With r2SCAN, we obtain for AgV<sub>3</sub>O<sub>8</sub> [C2/m, no. 12] a net magnetic moment μ of 0.00 Bohr magnetons per atom.
Calculations on CoBe<sub>3</sub> [I4/mmm, no. 139] with r2SCAN yield a net magnetic moment μ of 0.25 Bohr magnetons per atom.